* Sc$_{11}$Ge$_{10}$ in I4/mmm, at T = 300 K: r2SCAN (remark: metallic, and in good metals electrons carry most of the heat; the lattice part leaves out scattering by electrons, so may be too high) κ$_{L}$ along a in a single 100 nm grain 1.8 W/(m·K), κ$_{L}$ along b in a single 100 nm grain 1.8 W/(m·K), c-axis κ$_{ph}$ within one 100 nm crystallite 1.2 W/(m·K)
* KPO3NH3 in P21/c, at 300 K: r2SCAN κ$_{L}$ along a in a single 100 nm grain 1.9 W/(m·K), κ$_{L}$ along b in a single 100 nm grain 1.2 W/(m·K), c-axis κ$_{ph}$ within one 100 nm crystallite 1.4 W/(m·K)
* RbLaO$_{2}$ in R$\bar{3}$m, at T = 600 K: r2SCAN κ$_{L}$ along a in a single 100 nm grain 2.3 W/(m·K), κ$_{L}$ along b in a single 100 nm grain 2.3 W/(m·K), c-axis κ$_{ph}$ within one 100 nm crystallite 1.0 W/(m·K)
* beryllium selenide (BeSe) in P4$_{2}$/mnm, at T = 600 K: r2SCAN κ$_{L}$ along a in a single 100 nm grain 9.1 W/(m·K), κ$_{L}$ along b in a single 100 nm grain 9.1 W/(m·K), c-axis κ$_{ph}$ within one 100 nm crystallite 16 W/(m·K)
* Mg$_{2}$Al$_{3}$TiS$_{8}$ in R$\bar{3}$m, at T = 600 K: r2SCAN κ$_{L}$ along a in a single 100 nm grain 2.9 W/(m·K), κ$_{L}$ along b in a single 100 nm grain 2.9 W/(m·K), c-axis κ$_{ph}$ within one 100 nm crystallite 2.8 W/(m·K)
* Cu$_{2}$MgO$_{4}$ in I4$_{1}$/amd, at T = 300 K: r2SCAN κ$_{L}$ along a in a single 100 nm grain 24 W/(m·K), κ$_{L}$ along b in a single 100 nm grain 24 W/(m·K), c-axis κ$_{ph}$ within one 100 nm crystallite 3.0 W/(m·K)
* ZnSiAsP in I2$_{1}$2$_{1}$2$_{1}$, at T = 300 K: r2SCAN κ$_{L}$ along a in a single 100 nm grain 6.7 W/(m·K), κ$_{L}$ along b in a single 100 nm grain 6.6 W/(m·K), c-axis κ$_{ph}$ within one 100 nm crystallite 5.4 W/(m·K)
* orthorhombic copper(II) niobate, at T = 600 K: r2SCAN κ$_{L}$ along a in a single 100 nm grain 2.1 W/(m·K), κ$_{L}$ along b in a single 100 nm grain 2.6 W/(m·K), c-axis κ$_{ph}$ within one 100 nm crystallite 2.6 W/(m·K)
* Ca3MoO6 in P21/c, at 300 K: r2SCAN κ$_{L}$ along a in a single 100 nm grain 1.9 W/(m·K), κ$_{L}$ along b in a single 100 nm grain 2.0 W/(m·K), c-axis κ$_{ph}$ within one 100 nm crystallite 2.0 W/(m·K)
* Sr2Fe3O3Se2 in Pbam, at 300 K: r2SCAN κ$_{L}$ along a in a single 100 nm grain 1.6 W/(m·K), κ$_{L}$ along b in a single 100 nm grain 1.1 W/(m·K), c-axis κ$_{ph}$ within one 100 nm crystallite 3.2 W/(m·K)
* Ca$_{2}$CrN$_{3}$ in P$\bar{1}$, at T = 600 K: r2SCAN κ$_{L}$ along a in a single 100 nm grain 1.9 W/(m·K), κ$_{L}$ along b in a single 100 nm grain 2.8 W/(m·K), c-axis κ$_{ph}$ within one 100 nm crystallite 3.0 W/(m·K)
* TiNiTeO6 in P-31c, temperature: 600 K: r²SCAN+U κ$_{L}$ along a in a single 100 nm grain 3.2 W/(m·K), κ$_{L}$ along b in a single 100 nm grain 3.2 W/(m·K), c-axis κ$_{ph}$ within one 100 nm crystallite 2.7 W/(m·K)
* YAg2ScO4 in P-3m1, at 300 K: r2SCAN κ$_{L}$ along a in a single 100 nm grain 6.3 W/(m·K), κ$_{L}$ along b in a single 100 nm grain 6.3 W/(m·K), c-axis κ$_{ph}$ within one 100 nm crystallite 7.8 W/(m·K)
* GeIrSe in P2$_{1}$, at T = 300 K: r2SCAN κ$_{L}$ along a in a single 100 nm grain 7.9 W/(m·K), κ$_{L}$ along b in a single 100 nm grain 8.9 W/(m·K), c-axis κ$_{ph}$ within one 100 nm crystallite 8.5 W/(m·K)
* scandium orthovanadate (ScVO$_{4}$) in P2/c, at T = 300 K: r2SCAN κ$_{L}$ along a in a single 100 nm grain 3.2 W/(m·K), κ$_{L}$ along b in a single 100 nm grain 1.9 W/(m·K), c-axis κ$_{ph}$ within one 100 nm crystallite 3.8 W/(m·K)
* Sr$_{5}$Sn$_{2}$As$_{6}$ in Pbam, at T = 300 K: r²SCAN+rVV10 κ$_{L}$ along a in a single 100 nm grain 0.96 W/(m·K), κ$_{L}$ along b in a single 100 nm grain 0.96 W/(m·K), c-axis κ$_{ph}$ within one 100 nm crystallite 2.3 W/(m·K)
* Sc$_{4}$Se$_{5}$S in C2/m, at T = 600 K: r2SCAN κ$_{L}$ along a in a single 100 nm grain 1.2 W/(m·K), κ$_{L}$ along b in a single 100 nm grain 2.3 W/(m·K), c-axis κ$_{ph}$ within one 100 nm crystallite 0.82 W/(m·K)
* MgSiAsP in I2$_{1}$2$_{1}$2$_{1}$, at T = 600 K: r2SCAN κ$_{L}$ along a in a single 100 nm grain 4.3 W/(m·K), κ$_{L}$ along b in a single 100 nm grain 4.7 W/(m·K), c-axis κ$_{ph}$ within one 100 nm crystallite 3.8 W/(m·K)
* Rb$_{2}$Zr$_{3}$OF$_{12}$ in R$\bar{3}$m, at T = 300 K: r2SCAN κ$_{L}$ along a in a single 100 nm grain 1.4 W/(m·K), κ$_{L}$ along b in a single 100 nm grain 1.4 W/(m·K), c-axis κ$_{ph}$ within one 100 nm crystallite 0.63 W/(m·K)
* Cu3TaSe2S2 in Cmm2, at 600 K: r2SCAN κ$_{L}$ along a in a single 100 nm grain 1.7 W/(m·K), κ$_{L}$ along b in a single 100 nm grain 1.6 W/(m·K), c-axis κ$_{ph}$ within one 100 nm crystallite 1.6 W/(m·K)
* YInSe3 in R3m, at 600 K: r²SCAN+rVV10 κ$_{L}$ along a in a single 100 nm grain 3.0 W/(m·K), κ$_{L}$ along b in a single 100 nm grain 3.0 W/(m·K), c-axis κ$_{ph}$ within one 100 nm crystallite 0.56 W/(m·K)
* Ba$_{2}$Fe$_{2}$Ti$_{4}$O$_{13}$ in C2/m, at T = 600 K: r²SCAN+U κ$_{L}$ along a in a single 100 nm grain 1.6 W/(m·K), κ$_{L}$ along b in a single 100 nm grain 2.7 W/(m·K), c-axis κ$_{ph}$ within one 100 nm crystallite 2.0 W/(m·K)
* Sc$_{4}$N$_{2}$Se$_{3}$ in C2/m, at T = 300 K: r2SCAN κ$_{L}$ along a in a single 100 nm grain 3.0 W/(m·K), κ$_{L}$ along b in a single 100 nm grain 5.2 W/(m·K), c-axis κ$_{ph}$ within one 100 nm crystallite 3.2 W/(m·K)
* MgScGaO$_{4}$ in Imma, at T = 600 K: r2SCAN κ$_{L}$ along a in a single 100 nm grain 7.3 W/(m·K), κ$_{L}$ along b in a single 100 nm grain 8.0 W/(m·K), c-axis κ$_{ph}$ within one 100 nm crystallite 6.9 W/(m·K)
* CaFe2O4 in Cmcm, at 600 K: r²SCAN+U κ$_{L}$ along a in a single 100 nm grain 3.2 W/(m·K), κ$_{L}$ along b in a single 100 nm grain 2.7 W/(m·K), c-axis κ$_{ph}$ within one 100 nm crystallite 2.7 W/(m·K)
* double perovskite strontium yttrium tantalate, at T = 600 K: r2SCAN κ$_{L}$ along a in a single 100 nm grain 1.6 W/(m·K), κ$_{L}$ along b in a single 100 nm grain 1.6 W/(m·K), c-axis κ$_{ph}$ within one 100 nm crystallite 1.7 W/(m·K)
* monoclinic gadolinium tungstate, at T = 300 K: r2SCAN κ$_{L}$ along a in a single 100 nm grain 1.7 W/(m·K), κ$_{L}$ along b in a single 100 nm grain 1.6 W/(m·K), c-axis κ$_{ph}$ within one 100 nm crystallite 1.4 W/(m·K)
* paraelectric SbSI in Pnma, at 300 K: r²SCAN+rVV10 κ$_{L}$ along a in a single 100 nm grain 0.41 W/(m·K), κ$_{L}$ along b in a single 100 nm grain 2.9 W/(m·K), c-axis κ$_{ph}$ within one 100 nm crystallite 0.46 W/(m·K)
* A-type yttrium sesquioxide, at T = 300 K: r2SCAN κ$_{L}$ along a in a single 100 nm grain 4.7 W/(m·K), κ$_{L}$ along b in a single 100 nm grain 4.7 W/(m·K), c-axis κ$_{ph}$ within one 100 nm crystallite 4.3 W/(m·K)
* BaGdAgS3 in Cmcm, at 600 K: r²SCAN+rVV10 κ$_{L}$ along a in a single 100 nm grain 1.2 W/(m·K), κ$_{L}$ along b in a single 100 nm grain 0.61 W/(m·K), c-axis κ$_{ph}$ within one 100 nm crystallite 0.79 W/(m·K)
* CsTbSiS$_{4}$ in P2$_{1}$2$_{1}$2$_{1}$, at T = 600 K: r²SCAN+rVV10 κ$_{L}$ along a in a single 100 nm grain 0.54 W/(m·K), κ$_{L}$ along b in a single 100 nm grain 0.78 W/(m·K), c-axis κ$_{ph}$ within one 100 nm crystallite 0.28 W/(m·K)
* CaCuGe2O6 in P21/c, at 300 K: r2SCAN κ$_{L}$ along a in a single 100 nm grain 2.7 W/(m·K), κ$_{L}$ along b in a single 100 nm grain 2.5 W/(m·K), c-axis κ$_{ph}$ within one 100 nm crystallite 3.4 W/(m·K)